Calculated properties

mBEEF predicts that Sn2Si6C2Ge5P (No. 8) (pair in the far arrangement) (remark: doubtful: it includes the strain energy of another functional's geometry) has a defect pairing energy (negative when pairing is favourable) of 0.371 eV. r2SCAN predicts that BGe5N8 (P1) (close pair) (remark: doubtful: the reference from which the result counts may be unsound) has a defect pairing energy (negative when pairing is favourable) of -0.075 eV. SevenNet-0 (machine-learned potential) gives Ta4Cr7Mo (No. 35) (pair in the close arrangement) a defect pairing energy (negative when pairing is favourable) of 0.032 eV.